Computed values

the potassium cerium cobalt sulfide KCeCoS3 (Cmcm) was studied in DFT-HSE06, where its computed band gap E_g equals 1.20 eV.
HfMnRhPt intermetallic (I-4m2) was studied in DFT-r2SCAN, where its computed band gap E_g equals 0.00 eV.
baddeleyite-type hafnium dioxide (+3.38% [001]/[010] shear strain) was studied in PBE0-1/3, where its computed band gap E_g equals 7.20 eV. Experiment gives unstrained HfO2 (monoclinic, P21/c) a band gap of 5.8 eV.
K1 Mn1 O8 S2 (C2/m) was studied in DFT-HSE06, where its computed band gap E_g equals 3.00 eV.
IrCu2Al4 intermetallic (Cmmm) was studied in vdW-DF3-opt1, where its computed band gap E_g equals 0.00 eV.
Within r2SCAN+rVV10, AlOCl (Pmmn) is found to have a computed band gap E_g of 6.64 eV.
B4 N3 P1 (Cm) was studied in evGW0@r2SCAN, where its computed band gap E_g equals 2.00 eV.
Within HSEsol+SOC, Cl1 Cs1 O2 Rb1 (Cm) is found to have a computed band gap E_g of 0.00 eV.
Within r2SCAN+rVV10, LaSbTe (P4/nmm) is found to have a computed band gap E_g of 0.00 eV.
the palladium gallium arsenide Pd2GaAs (P21/c) was studied in DFT-HSE06, where its computed band gap E_g equals 0.00 eV.
Within DFT-r2SCAN, Pd4ZnAg2 (Immm) (on the lattice of Pd4Ag2Hg) is found to have a computed band gap E_g of 0.00 eV.
Ba3 Cl1 O10 P3 (Pca21) was studied in B3LYP, where its computed band gap E_g equals 7.17 eV.